Calculated properties

With OFR2, we obtain for Ni-site Sn (site 1 of 2) in rhombohedral BaNi₄O₈ (#166) (1/8 substitution) a net spin magnetic moment per cell of 3.999 μB and a maximum local spin moment of 0.742 μB.
With TASK, we obtain for rhombohedral KLaO₂ (#166) a calculated difference between the minimum direct gap and the fundamental gap with the TASK functional of 0.00 eV.
Calculations on SrBr2·6H2O (P321) with r2SCAN and r2SCAN+rVV10 yield a highest linear electro-optical (Pockels) coefficient of 1.15 pm/V, a largest EO figure of merit n³r of 4.59 pm/V and a largest electro-optic n³r normalised to the permittivity along the field of 0.89 pm/V.
Calculations on the (010) orthorhombic Ag₂SeO₄ surface (#70) (2 O termination above Ag, from the bulk band edges) with r2SCAN yield a surface ionization potential (IP) of 6.56 eV.
With r2SCAN+rVV10 with HSE06 band edges, we obtain for interstitial Mg in trigonal Mg₂TeS (#156) (under the most favorable growth conditions for the defect) (remark: further charges may be stable) a defect formation energy E^f for a mid-gap Fermi level of 0.72 eV.
With r2SCAN with HSE06 band edges, we obtain for Ru at an interstitial site in 4H-SiC (under the most favorable growth conditions for the defect) a defect formation energy E^f for a mid-gap Fermi level of 8.11 eV.
With PBEsol, we obtain for AgHg2GaSeS3 (Cm) a B_0 of 62 GPa.
Calculations on monoclinic CdZn₂STeSe (#5) with PBEsol yield a lowest zone-centre optic mode frequency (negative when imaginary) of 47.25 cm⁻¹.
With r2SCAN, we obtain for the (112) surface of MgCoAl4 (Cmcm) a surface energy of 1.23 J/m2.
Calculations on MgAgGa6 (Cmmm) with r2SCAN yield an electric field gradient V_zz at Mg of 0.39 ×10²¹ V/m², an electric field gradient asymmetry η at the magnesium nucleus of 0.37, a magnitude of C_Q(Mg) of 1.90 MHz, a highest Mg NQR frequency of 0.556 MHz, an electric field gradient V_zz at Ag of 3.91 ×10²¹ V/m² and an electric field gradient asymmetry η at the silver nucleus of 0.79.
Calculations on orthorhombic CsK₂CdCl₅ (#71) with r2SCAN+rVV10 yield an E_above_hull of 19 meV/atom, a cohesive energy of the solid of 3.20 eV/atom and a crystallographic density D_x of 3.00 g/cc.
With PET-OMAD-S (machine-learned potential), we obtain for Mg3Hg3S4Se2 (P3m1) a lowest zone-centre optic mode frequency (negative when imaginary) of 16.62 cm⁻¹.
Calculations on tetragonal Li₂Al₂GeTe₆ (#122) with r2SCAN+rVV10 yield a calculated bandgap of 0.00 eV.
With HSE06, we obtain for monoclinic C₂H₁₆B₉N (#4) a calculated bandgap of 4.53 eV.
With r2SCAN, we obtain for Zr2Rh (I4/mcm) a shear elastic modulus of 8.7 GPa, a Young's modulus of 25.4 GPa, a Poisson's coefficient ν of 0.47, a crystallographic density D_x of 7.95 g/cc, a bulk modulus B of 118 GPa and a universal anisotropic index of 15.
Calculations on the (101̄0) trigonal Sr₃Ga₃Ge₂NbO₁₄ surface (#150) (O termination above Sr) with r2SCAN yield a surface energy of 0.98 J/m2.
With r2SCAN+rVV10, we obtain for monoclinic C₂H₁₂MoN₆O₄ (#11) a ⟨V_Bader⟩(Mo) of 11.5 Å³, a ⟨V_Bader⟩(C) of 4.3 Å³, a ⟨V_Bader⟩(O) of 18.1 Å³, a ⟨V_Bader⟩(N) of 16.6 Å³ and a ⟨V_Bader⟩(H) of 2.6 Å³.
With r2SCAN+rVV10, we obtain for monoclinic C₉H₆O₃OsTe (#14) an E_above_hull of 263 meV/atom, a cohesive energy of the solid of 5.38 eV/atom, a crystallographic density D_x of 3.10 g/cc and a formation enthalpy with spin-orbit coupling of -0.225 eV/atom.
With r2SCAN, we obtain for hexagonal AuTaS₂ (#187) a density of states at the Fermi energy including spin-orbit interaction of 0.10 per eV per atom.
Calculations on the (001) orthorhombic ErCoSi surface (#62) (Er termination above Si) with r2SCAN yield an out-of-plane displacement of outer erbium atoms (positive away from the slab centre) of 0.01 Å.
With r2SCAN+rVV10, we obtain for cubic BaNbO₃ (100) on cubic Co (100) an ideal work of separation of 2.49 J/m2, a shortest distance across the interface of 2.53 Å and a ΔΦ (BaNbO₃ relative to Co) of -2.33 eV.
Calculations on Ni3H2Se (I4/mmm) with r2SCAN with the coupling to phonons yield a r2SCAN Sommerfeld coefficient of 11.63 mJ/(mol K²).
Calculations on tetragonal MnAl₂Te₄ (#121) with r2SCAN+rVV10 yield an E_above_hull of 10 meV/atom, a cohesive energy of the solid of 3.53 eV/atom, a crystallographic density D_x of 4.70 g/cc and a formation enthalpy with spin-orbit coupling of -0.529 eV/atom.
With r2SCAN, we obtain for the (112) tetragonal Pd₅SnAs surface (#123) (2 Pd termination above PdSnAs) an out-of-plane displacement of outer palladium atoms (positive away from the slab centre) of -0.11 Å.
With r2SCAN, we obtain for monoclinic Ge₅SeS₄ (#12) a percentage change in lattice constant a for a volume change of 1% of 0.33, a Δb/b (%) per 1% ΔV/V of 0.28 and a linear strain along c (%) per 1% increase in volume of 0.37.
With r2SCAN+SOC, we obtain for V2FeCoIr2Al2 (P-4m2) an orbital moment μ_L of V for spins parallel to the a axis of 0.003 μB.
Calculations on monoclinic KLiZnO₂ (#12) with r2SCAN yield a shear elastic modulus of 36.3 GPa, a Young's modulus of 92.3 GPa, a Poisson's coefficient ν of 0.27, a crystallographic density D_x of 3.75 g/cc, a bulk modulus B of 66.8 GPa and a universal anisotropic index of 0.50.
Calculations on triclinic C₄H₆Ag₂F₆O₇S₂ (#2) with r2SCAN+rVV10 yield a ⟨V_Bader⟩(Ag) of 18.2 Å³, a ⟨V_Bader⟩(H) of 5.6 Å³, a ⟨V_Bader⟩(C) of 6.1 Å³, a ⟨V_Bader⟩(O) of 14.9 Å³, a ⟨V_Bader⟩(S) of 4.9 Å³ and a ⟨V_Bader⟩(F) of 15.1 Å³.
With r2SCAN+rVV10, we obtain for Cmcm NbB(001) on P63/mmc Re(10-10) an ideal work of separation of 5.92 J/m2, a shortest distance across the interface of 2.06 Å and a ΔΦ (NbB relative to Re) of -1.28 eV.
Calculations on cubic ScNiPtIn (#216) with r2SCAN yield an occupation n_5s per In atom of 1.2, a centre of gravity of the occupied In 5s states with respect to the Fermi energy of -6.70 eV, an occupation n_5p per In atom of 2.6 and a centre of gravity of the occupied In 5p states with respect to the Fermi energy of -3.47 eV.
With r2SCAN, we obtain for hexagonal LaMg₃Ag₂ (#191) a R(450 nm) of 64 %, a R(550 nm) of 70 %, a R(633 nm) of 73 % and a R(650 nm) of 74 %.
With r2SCAN, we obtain for tetragonal Mg₃Pt₁₂Al (#123) a stiffness coefficient c11 of 295 GPa, a stiffness coefficient c12 of 177 GPa, a stiffness coefficient c13 of 174 GPa, a stiffness coefficient c33 of 297 GPa, a stiffness coefficient c44 of 115 GPa and a stiffness coefficient c66 of 115 GPa.